Simulation summary

With r²SCAN, we obtain for Fr2CdZn3F12 (R-3m) a cadmium site moment of 0.07 μ_B and a zinc site moment of 0.21 μ_B.
With r²SCAN, we obtain for Ba3Mn2S7 (I4/mmm) a manganese site moment of 3.46 μ_B.
With r2SCAN+U, we obtain for potassium indium uranium bromide (K$_{2}$InUBr$_{6}$) (C2/m, No. 12) a uranium site moment of 2.78 μ_B.
Calculations on Ba$_{4}$SbSe$_{2}$ (I4$_{1}$/amd, No. 141) with r2SCAN+rVV10 yield a barium site moment of 0.05 μ_B.
With r²SCAN, we obtain for tantalum iron nitride (Ta$_{3}$Fe$_{3}$N) (Fd$\bar{3}$m, No. 227) a tantalum site moment of -0.07 μ_B.
With r²SCAN, we obtain for Na$_{2}$Cu(SO$_{4}$)$_{2}$·6H$_{2}$O (P2$_{1}$/c, No. 14) a copper site moment of 0.75 μ_B.
With r²SCAN, we obtain for lanthanum cobalt platinum arsenide (La$_{2}$CoPt$_{3}$As$_{4}$) (P$\bar{4}$m2, No. 115) a lanthanum site moment of -0.05 μ_B and a cobalt site moment of 1.67 μ_B.
Calculations on Ni9PtGe2 (P4/mmm) with r²SCAN yield a platinum site moment of 0.34 μ_B.
With r2SCAN+U, we obtain for Ba$_{5}$Cr$_{3}$O$_{12}$F (P6$_{3}$, No. 173) a chromium site moment of 0.77 μ_B.
With r²SCAN, we obtain for intermetallic Ta$_{6}$Mn$_{5}$Co (Immm, No. 71) a cobalt site moment of 1.58 μ_B.
With r²SCAN, we obtain for Ni4Pd (Immm) a palladium site moment of 0.27 μ_B.
With r²SCAN, we obtain for BaMg3Au (Pm-3m) a barium site moment of 0.21 μ_B and a gold site moment of 0.05 μ_B.
Calculations on EuMo$_{2}$Ge$_{2}$N (P4/mmm, No. 123) with r²SCAN yield a europium site moment of 6.67 μ_B and a molybdenum site moment of -0.12 μ_B.
With r2SCAN+rVV10, we obtain for gadolinium scandium bromide (GdScBr$_{6}$) (C2, No. 5) a gadolinium site moment of 6.97 μ_B.
Calculations on intermetallic Sc$_{5}$Mn$_{2}$Al$_{4}$ (Pbam, No. 55) with r²SCAN yield a manganese site moment of 3.48 μ_B.
Calculations on calcium manganese phosphide (Ca$_{3}$MnP$_{3}$) (Imm2, No. 44) with r²SCAN yield a manganese site moment of 3.49 μ_B.
Calculations on yttrium cobalt germanide (Y$_{2}$CoGe$_{2}$) (C2/m, No. 12) with r²SCAN yield a cobalt site moment of 1.20 μ_B.
With r²SCAN, we obtain for intermetallic Co$_{3}$Ir (I4/mmm, No. 139) an iridium site moment of 0.89 μ_B.
With r²SCAN, we obtain for intermetallic Ba$_{8}$AgZn$_{2}$ (C2/m, No. 12) a zinc site moment of 0.05 μ_B.
Calculations on K2SrNpBr8 (P2/m) with r2SCAN+rVV10 yield a neptunium site moment of 2.96 μ_B.
With r²SCAN, we obtain for titanium iron boride (Ti$_{3}$Fe$_{5}$B$_{2}$) (P4/mbm, No. 127) a boron site moment of -0.09 μ_B.
With r2SCAN+U, we obtain for Na₃UI₂Cl₆ (C2/m) a uranium site moment of 1.17 μ_B.
With r²SCAN, we obtain for scandium titanium phosphide (ScTiP) (P4/nmm, No. 129) a scandium site moment of 0.13 μ_B and a titanium site moment of 0.15 μ_B.
With r²SCAN, we obtain for intermetallic Mg$_{4}$Ni$_{3}$Pd (R$\bar{3}$m, No. 166) a palladium site moment of 0.06 μ_B.
Calculations on intermetallic NiPt$_{5}$ (Cmmm, No. 65) with r²SCAN yield a nickel site moment of 1.23 μ_B.
With r²SCAN, we obtain for intermetallic TaMo$_{2}$Cr (F$\bar{4}$3m, No. 216) a tantalum site moment of -0.06 μ_B and a chromium site moment of 0.35 μ_B.
Calculations on Tl2CdNpCl8 (P2/m) with r2SCAN+rVV10 yield a neptunium site moment of 2.86 μ_B.
With r2SCAN+U, we obtain for MgNiTi(PO$_{4}$)$_{3}$ (R3c, No. 161) a nickel site moment of 1.36 μ_B.
With r²SCAN, we obtain for intermetallic Ta$_{4}$Mn$_{3}$Co (Pmmm, No. 47) a cobalt site moment of 1.62 μ_B.
With r²SCAN, we obtain for plutonium nickel arsenide (PuNiAs) (P6$_{3}$/mmc, No. 194) a plutonium site moment of 4.90 μ_B, a nickel site moment of -0.27 μ_B and an arsenic site moment of -0.08 μ_B.
With r²SCAN, we obtain for NiRhCu (P21/m) a nickel site moment of 0.85 μ_B, a rhodium site moment of 0.54 μ_B and a copper site moment of 0.04 μ_B.
Calculations on CrUF6 (C2/m) with r2SCAN+U yield a chromium site moment of 3.08 μ_B and a uranium site moment of 1.74 μ_B.